{"formula": "ordered Sb2Se1.5Te1.5", "sg": "Immm, orthorhombic", "case": "(010)-oriented surface, 9.1-Å-thick slab", "xc": "r²SCAN", "average nearest-neighbor distance ⟨dNN⟩ [Å]": 2.858, "separation of the film's two opposite outermost atomic planes [Å]": 6.156, "smallest interatomic separation [Å]": 2.750}
{"formula": "SrPdSb", "sg": "P6_3/mmc, hexagonal", "case": "(11-20)-oriented surface, 4.5-Å-thick slab", "xc": "r²SCAN", "average nearest-neighbor distance ⟨dNN⟩ [Å]": 2.782, "separation of the film's two opposite outermost atomic planes [Å]": 3.386, "smallest interatomic separation [Å]": 2.590}
{"formula": "SnSeTe", "case": "sheet, +2% biaxial strain in its plane", "xc": "r2SCAN+rVV10", "average nearest-neighbor distance ⟨dNN⟩ [Å]": 2.830, "thickness between the outermost atoms [Å]": 9.846, "min. Se–1NN distance [Å]": 2.785, "d_max from Se to its first coordination shell [Å]": 2.785}
{"formula": "YCo2P2", "sg": "P4/nmm", "case": "(100) surface, 3.9 Å film", "xc": "r²SCAN", "average nearest-neighbor distance ⟨dNN⟩ [Å]": 2.316, "separation of the film's two opposite outermost atomic planes [Å]": 2.865, "smallest interatomic separation [Å]": 2.178}
{"formula": "CsRbSe", "sg": "P4/nmm, tetragonal", "case": "at the lattice parameters of CsKSe", "xc": "HSE", "average nearest-neighbor distance ⟨dNN⟩ [Å]": 3.381, "average of the 4 shortest interatomic distances from the Rb site [Å]": 3.354}
{"formula": "NbTiC2", "sg": "Pmmn, orthorhombic", "case": "at the lattice parameters of ZrTiC2", "xc": "r²SCAN", "average nearest-neighbor distance ⟨dNN⟩ [Å]": 2.249, "average of the 6 shortest interatomic distances from the Nb site [Å]": 2.277}
{"formula": "SrRhSi", "sg": "P4/nmm, tetragonal", "case": "at the lattice parameters of SrCoSi", "xc": "r²SCAN", "average nearest-neighbor distance ⟨dNN⟩ [Å]": 2.612, "average of the 4 shortest interatomic distances from the Rh site [Å]": 2.334}
{"formula": "phenacite-type Ge3N4", "case": "+2.4% [1-100]/[11-20] shear strain", "xc": "r²SCAN", "average nearest-neighbor distance ⟨dNN⟩ [Å]": 1.834, "min. Ge–1NN distance [Å]": 1.830, "d_max from Ge to its first coordination shell [Å]": 1.849}
{"formula": "VIr8", "sg": "I4/mmm", "case": "(100) surface, 8.1 Å film", "xc": "r²SCAN", "average nearest-neighbor distance ⟨dNN⟩ [Å]": 2.591, "separation of the film's two opposite outermost atomic planes [Å]": 6.593, "smallest interatomic separation [Å]": 2.546}
{"formula": "SrMnSb2", "sg": "P4/nmm, tetragonal", "case": "(101)-oriented surface, 12.2-Å-thick slab", "xc": "GGA-PBEsol", "remark": "not the ground state", "average nearest-neighbor distance ⟨dNN⟩ [Å]": 2.817, "separation of the film's two opposite outermost atomic planes [Å]": 10.68, "smallest interatomic separation [Å]": 2.522}
{"formula": "CaRhNiSi2", "sg": "I-4m2, tetragonal", "case": "[110] axis strained by +2.4%, remaining dimensions unchanged", "xc": "r²SCAN", "average nearest-neighbor distance ⟨dNN⟩ [Å]": 2.506, "min. Ni–1NN distance [Å]": 2.360, "d_max from Ni to its first coordination shell [Å]": 2.360}
{"formula": "Ti3VC2Si2", "sg": "P3m1, trigonal", "case": "at the lattice parameters of Ti3VC2Ge2", "xc": "r²SCAN", "average nearest-neighbor distance ⟨dNN⟩ [Å]": 2.245, "average of the 12 shortest interatomic distances from the Si site [Å]": 2.871}